Computed values

| Compound | Symmetry | System | Theory | Result |
|---|---|---|---|---|
| orthorhombic PbBaSi$_{2}$O$_{6}$ | Cmcm | neutral point defect $\mathrm{V_{O}}$, Wyckoff position 16h (0.24, 0.15, 0.05), in the O-rich limit | DFT-r2SCAN | E$_{f}$ 5.42 eV |
| monoclinic PaCu$_{2}$Cs$_{2}$S$_{4}$ | C2/m | - | r2SCAN+rVV10 shifted to the HSE06 gap | calculated absorption onset relative to the band gap 0.22 eV; energy at which direct absorption first reaches 10 per micrometre 1.75 eV; ideal solar cell efficiency η (thickness L = 0.5 μm, direct absorption) 26.4 % |
| orthorhombic NiAuY | Imma | - | DFT-HSE06 | lowest Γ-point phonon frequency excluding acoustic modes (imaginary reported as negative) -41.61 cm^-1 |
| tetragonal Y$_{4}$CSb$_{2}$ | I4/mmm | - | r2SCAN+rVV10 | elastic stiffness constant C$_{11}$ 148 GPa; elastic stiffness constant C$_{12}$ 16.5 GPa; elastic stiffness constant C$_{13}$ 50.4 GPa; elastic stiffness constant C$_{33}$ 151 GPa; elastic stiffness constant C$_{44}$ 20.8 GPa; elastic stiffness constant C$_{66}$ 46.7 GPa |
| monoclinic MnTl$_{2}$I$_{2}$Br$_{2}$ | C2/m | - | r2SCAN+U+rVV10 | effective mass of electrons 0.71 m₀ |
| Ba2OIF | Cmme | - | r2SCAN+rVV10 | fluorine 2p occupation number per atom 5.8; occupied F 2p band centre relative to the VBM -3.63 eV |
| tetragonal AuCsC$_{2}$ (110) surface | P4/mmm | 13.4 Å slab | DFT-HSE06 | avg. NN distance r$_{NN}$ 1.967 Å; extent of the slab's atomic coordinates along the surface normal 10.18 Å; minimum nearest-neighbour distance 1.235 Å |
| IrCuZn2 | Cmmm | - | DFT-r2SCAN | lightness (L*) 77; a* value 2; CIELAB b* 5; C* 5 |